When BiLaO6Ra2 (space group Fm-3m) is calculated with r²SCAN, the unit cell volume (40 atoms) is 706.8 Å³.
We ran r²SCAN on B2OsV2 (space group Pmmn) and found that its volume of the unit cell is 99.90 Å³, its number of atoms in the cell is 10 and its volume per atom is 9.990 Å³.